Within r²SCANh, Cs4Pb3Sn (space group P-43n) is found to have a computed band gap of 1.49 eV.
MgZrIrAl (space group F-43m) was studied in HSE, where its computed band gap equals 1.44 eV.